DFT results

According to r2SCAN with HSE06 band edges, substitutional gadolinium on the hafnium site (Gd_{Hf}) in baddeleyite-type hafnia has a zero-phonon transition energy for electron capture by the q = 0 defect of 4.95 eV, an E_rel (e⁻ capture at q = 0) of 1.04 eV, an average vibrational quantum for electron capture by a centre of charge 0 of 49 meV, a lower limit on the Huang–Rhys factor for electron capture by a center of charge 0 of 21.3, a classical electron capture barrier ΔEb (initial charge 0) of 3.70 eV and an emission peak energy for radiative electron capture in charge state 0 of 3.92 eV. At the r2SCAN level, the 119Sn Mössbauer effect in Al2Sn(BO3)2F2 (space group I4_1/amd) shows a Sn isomer shift relative to CaSnO3 or SnO2 of 3.23 mm/s, a quadrupolar splitting for Sn of 1.77 mm/s, a Sn-site Vzz of -21.0 ×10²¹ V/m² and an EFG asymmetry parameter η at the Sn site of 0.32. At the r2SCAN level, ScIn(AsO4)2 (space group I-4m2) shows a Sc-site Vzz of 0.78 ×10²¹ V/m², an EFG asymmetry parameter η at the Sc site of 0.00, an absolute value of eQV_zz/h at the scandium nucleus of 4.16 MHz, a highest nuclear quadrupole resonance frequency of scandium of 0.892 MHz, an In-site Vzz of 2.45 ×10²¹ V/m² and an EFG asymmetry parameter η at the In site of 0.00. According to r2SCAN, RbTlPbO3 (space group P2_1/m) has a density-of-states mass of conduction electrons of 0.61 m_0, an effective DOS Nc (T = 300 K) of 1.2e+19 per cm³, a ΔE to next CB of 1.05 eV, a hole eff. mass of 2.5 m_0, an effective hole mass for density of states calculations of 5.3 m_0 and an effective density of states at the valence band edge at 300 K of 3.1e+20 per cm³. At the LDA level, NbRu2Al3 (space group P4/mmm) shows an electronic density of states near the Fermi level (within about 0.2 eV) of 0.706 states/eV per atom. According to PBEsol+DMFT, manganese selenide (MnSe) (space group P-3m1) has a maximum long-time d-shell magnetic moment in the paramagnetic phase of 4.753 μB and a maximum equal-time d-shell moment of 4.779 μB. According to r2SCAN, V3Mn2Ni (space group P4/mmm) has a magnetization of 0.28 T and a spin polarisation P(EF) of 21 %. According to r2SCAN+rVV10, the 121Sb Mössbauer effect in Sr3Pd4Sb4 (space group Immm) has a mean isomer shift δ with respect to InSb of 1.29 mm/s.